Q: What does DFT-LDA give for Au₄Si in I-42m, tetragonal?
A: The formation energy is -0.04 eV/atom.

Q: What does r2SCAN meta-GGA give for Mg₃Hg₄S₅Se₂ in R3m, rhombohedral?
A: The lowest optical phonon at the zone centre (negative if imaginary) is 17.15 cm⁻¹.